Within r²SCAN, Ti4Mo3Pd (Pmmm) is found to have a calculated band gap of 0.00 eV.